First-principles data

crystal	symmetry	theory	field gradient Vzz (Ba) [×10²¹ V/m²]	field gradient's asymmetry (Ba)	quadrupole coupling size (Ba) [MHz]	highest NQR line (Ba) [MHz]
Ba2Au	P-3m1	r²SCAN+rVV10	0.10	0.00	0.578	0.289